[r²SCAN] Ag1 Cd1 Cu1 S4 Si1 in I-4, calculated at 300 K: lattice thermal conductivity = 1.7 W/(m K), isotopically pure lattice thermal conductivity = 1.7 W/(m K), lattice thermal conductivity in 100 nm grains = 1.0 W/(m K), lattice thermal diffusivity = 0.92 mm²/s, isochoric heat capacity = 1.79 MJ/(m³ K), heat capacity weighted anharmonic linewidth percent of frequency = 4.1